DFT results

crystal & space group & case & theory & remark & result \\
\hline
calcium ruthenium germanide (CaRuGe) & P4/nmm & - & DFT (r2SCAN) & - & reflectance (450 nm) 38 %; reflectance (550 nm) 45 %; reflectance (633 nm) 45 %; reflectance (650 nm) 46 % \\
potassium lanthanum protactinium selenide (K$_2$LaPaSe$_4$) & P2/m & - & r2SCAN+rVV10 & - & plasma frequency 0.87 eV; rms Fermi velocity 1.71 ×10⁵ m/s; resistivity times mean free path 122 ×10⁻¹⁶ Ω m²; lowest plasma frequency 0.76 eV; highest plasma frequency 0.92 eV; resistivity times mean free path along best axis 103 ×10⁻¹⁶ Ω m² \\
Y$_2$GeO$_5$ & Pnma & hole transport & r2SCAN with spin–orbit coupling & - & Seebeck coefficient at 300 K (doping 1e+18 per cm³) 762 μV/K; Seebeck coefficient at 300 K (doping 1e+19 per cm³) 564 μV/K; Seebeck coefficient at 300 K (doping 1e+20 per cm³) 366 μV/K; Seebeck coefficient at 300 K (doping 1e+21 per cm³) 166 μV/K \\
Cd$_3$MgS$_2$Se$_2$ & R3m & at 1.5 GPa & DFT-PBEsol & - & lowest optical phonon at the zone centre (negative if imaginary) 26.35 cm⁻¹ \\
GaAgSiS$_4$ & I$\bar{4}$ & - & DFT (r2SCAN) & - & isochoric specific heat at 298 K 0.453 J/(g K) \\
Ni$_2$SbTe$_2$ & P6$_3$/mmc & - & r2SCAN+rVV10 & - & width of hyperbolic range 0.00 eV; mean interband ε2 from 800 to 2500 nm 36 \\
intermetallic CaLa$_3$Pt$_8$ & R3m & - & DFT (r2SCAN) & - & calculated band gap 0.0 eV \\
Fe5(PO4)4 & P-1 & - & Boltzmann equation in r2SCAN & without scattering by spins & ratio of the best direction's lattice thermal conductivity to the worst's at 300 K by the Boltzmann equation in r2SCAN 1.34; lattice thermal conductivity in its worst direction at 300 K by the Boltzmann equation in r2SCAN 2.21 W/(m K); mean lattice thermal conductivity at 300 K by the Boltzmann equation in r2SCAN 2.58 W/(m K) \\
wurtzite AlN & P6$_3$mc & yttrium on the aluminum site & hybrid DFT (HSE06) & - & net spin moment (charge +1) 1 μB; net spin moment (charge 0) 0 μB \\
yttrium magnesium selenide (Y$_4$MgSe$_7$) & Cm & n-type conduction & r2SCAN with spin–orbit coupling & The undoped crystal's own electrons and holes change the coefficient by 10 μV/K or more up to 10¹⁸ per cm³ at 900 K, and the second set's often at heavier doping and lower temperature too. Those values hang on the gap, and on giving electrons and holes the same relaxation time. r2SCAN usually makes a gap too narrow. HSE06 gives these bands a gap of 1.31 eV & Seebeck coefficient at 900 K (doping 1e+18 per cm³) -535 μV/K; Seebeck coefficient at 900 K (doping 1e+19 per cm³) -387 μV/K; Seebeck coefficient at 900 K (doping 1e+20 per cm³) -193 μV/K \\
barium lanthanum manganese nitride (BaLa$_2$MnN$_4$) & Cmcm & - & DFT (r2SCAN) & - & field gradient Vzz (Ba) 12.4 ×10²¹ V/m²; field gradient's asymmetry (Ba) 0.17; quadrupole coupling size (Ba) 70.9 MHz; highest NQR line (Ba) 35.6 MHz; field gradient Vzz (La) 4.73 ×10²¹ V/m²; field gradient's asymmetry (La) 0.26 \\
K3AcNp2Te6 & C2/m & - & r2SCAN+rVV10 & - & hole mass (at 14° from a) 0.43 m_e; hole mass (at 14° from the normal to the ab plane) 1.8 m_e; hole mass (along b) 2.0 m_e \\
Ti(0001)/MnPS$_3$(001) stack & - & - & r2SCAN+rVV10 & this method failed a lab check: work of separation & work of separation 4.22 J/m² \\
MgMn4Si8O22 & P1 & - & r2SCAN+U & - & net moment 0.0 μB per atom \\
intermetallic TaFe$_4$Al$_3$ & P4/mmm & (110)-oriented surface, 4.1 Å film & DFT (r2SCAN) & - & net moment 1.1 μB per atom \\
lead zirconium titanium oxide (Pb$_2$ZrTiO$_6$) & Pmm2 & -0.75% biaxial strain in the (001) plane & DFT-PBEsol & - & volume 14 Å³ per atom \\
intermetallic Ho$_6$Ni$_2$Ga & Immm & - & DFT (r2SCAN) & - & unscreened plasma energy of free electrons 1.84 eV; least unscreened plasma energy over polarisations 1.57 eV; lowest plasmon 13.41 eV; plasmonic quality −ε1/ε2 at 633 nm 0.19; sunlight absorbed by an opaque piece 42 %; daylight through a 10 nm film 26 % \\
Pb$_2$RbI$_4$Br & P2$_1$/c & - & hybrid DFT (HSE06) & - & calculated band gap 3.3 eV \\
zircon-type HfSiO$_4$ & - & +0.5% uniaxial strain along [001] & DFT-PBEsol & doubtful: two programs disagree under PBEsol & hole mass (harmonic mean over directions) 2.344 m_e \\
Mg2VWO6 & P21/c & - & r2SCAN+U & - & field gradient Vzz (Mg) -1.79 ×10²¹ V/m²; field gradient's asymmetry (Mg) 0.29; quadrupole coupling size (Mg) 8.63 MHz; highest NQR line (Mg) 2.55 MHz; field gradient Vzz (V) -5.60 ×10²¹ V/m²; field gradient's asymmetry (V) 0.94 \\
FeBaTeO$_6$ & C2 & (111)-oriented surface, outermost layer 2 O, subsurface Fe and, on the other side, outermost layer O, subsurface O and Te & DFT (r2SCAN) & - & mean surface energy 0.71 J/m²; mean tensile surface stress averaged over directions 0.9 N/m \\
Sr2InReO6 & P21/c & - & DFT (r2SCAN) & - & sizes of spin moments (with spin-orbit coupling, Re) 0.88 μB; net spin moment (with spin-orbit coupling) 1.93 μB per formula unit \\
P63/mmc Mg(0001) on I41md TaAs(103) & - & - & r2SCAN+rVV10 & - & work of separation 1.48 J/m²; shortest distance across 2.54 Å; contact potential -1.03 eV \\
PrGa$_3$B$_4$O$_{12}$ & R32 & - & DFT (r2SCAN) & - & volume 10 Å³ per atom \\
MoSi & Pnma & - & DFT-PBEsol & - & volume 15 Å³ per atom \\
scandium vanadium rhodium antimonide (ScVRh$_2$Sb$_2$) & Pmn2$_1$ & - & r2SCAN shifted to the HSE06 gap & - & refractive index at long wavelengths 4.19; electronic permittivity 17.6; refractive index at 589 nm 5.41; birefringence at long wavelengths 0.032; birefringence at 589 nm 0.117; onset of direct absorption at 1 per μm 1.51 eV \\
a-SiO$_2$/largely crystalline HfO$_2$ with a dipole layer of mixed oxide, 50% In plus 50% Nb & - & - & DFT (r2SCAN) & a learned potential made the glass & threshold shift -0.036 V; added thickness 2.915 Å; energy per cation from its crystalline oxide 0.179 eV \\
TiSiO$_4$ & I$\bar{4}$ & -1% biaxial strain in the (001) plane & SevenNet-0 (machine-learned potential) & - & energy relative to the unstrained cell 0.350 meV/atom; mean in-plane stress, positive in tension -0.364 GPa \\
SnCO3 & Pnma & - & r2SCAN+rVV10 & - & mean Bader charge (Sn) 1.51 e; mean Bader charge (C) 2.33 e; mean Bader charge (O) -1.28 e \\
strontium gallium tin nitride (Sr$_2$GaSnN) & P2$_1$/m & (100)-oriented surface & DFT (r2SCAN) & - & surface energy 0.6 J/m² \\
intermetallic Sc$_2$AgAu$_4$Al & R$\bar{3}$m & - & DFT (r2SCAN) & - & states at the Fermi level 0.46 per eV per atom \\
Zn$_2$Mg$_2$S$_3$Se & P3m1 & - & PET-OMat-S (machine-learned potential) & - & volume 23 Å³ per atom \\